Calculated properties

At the r²SCAN level, La$_2$Au$_4$Al$_3$Sn in P$\bar{4}$m2 shows a shear elastic modulus of 37.8 GPa, a modulus of elasticity of 100 GPa, a Poisson's ratio σ of 0.33, a crystal density of 9.72 g/cm3, an incompressibility K of 98.1 GPa and a universal anisotropy index A^U of 0.49.
According to r²SCAN, FeAsP in P2$_1$/c has a shear elastic modulus of 145 GPa, a modulus of elasticity of 338 GPa, a Poisson's ratio σ of 0.16, a crystal density of 6.51 g/cm3, an incompressibility K of 165 GPa and a universal anisotropy index A^U of 0.44.
According to r²SCAN, TaNiP in P$\bar{6}$2m has a shear elastic modulus of 95 GPa and a modulus of elasticity of 251 GPa.
At the r²SCAN level, TaMnNi in Imma shows a shear elastic modulus of 116 GPa, a modulus of elasticity of 288 GPa, a Poisson's ratio σ of 0.24, a crystal density of 12.1 g/cm3, an incompressibility K of 185 GPa and a universal anisotropy index A^U of 0.11.
At the r²SCAN level, Sc$_6$IrCu$_5$ in Cmmm shows a shear elastic modulus of 44.5 GPa, a modulus of elasticity of 117 GPa, a Poisson's ratio σ of 0.32, a crystal density of 6.38 g/cm3, an incompressibility K of 106 GPa and a universal anisotropy index A^U of 0.10.
According to r²SCAN, Yb$_4$OCl$_6$ in P6$_3$mc has a shear elastic modulus of 17.3 GPa, a modulus of elasticity of 46.2 GPa, a Poisson's ratio σ of 0.34, a crystal density of 6.32 g/cm3, an incompressibility K of 46.7 GPa and a universal anisotropy index A^U of 0.13.
At the r²SCAN level, Hf$_3$ZrN$_4$ in Pm$\bar{3}$m shows a shear elastic modulus of 165 GPa, a modulus of elasticity of 413 GPa, a Poisson's ratio σ of 0.25, a crystal density of 12.1 g/cm3, an incompressibility K of 278 GPa and a universal anisotropy index A^U of 0.50.
According to r²SCAN+U, Mn$_{16}$O$_3$TeF$_{24}$ in I222 has a shear elastic modulus of 21 GPa and a modulus of elasticity of 57 GPa.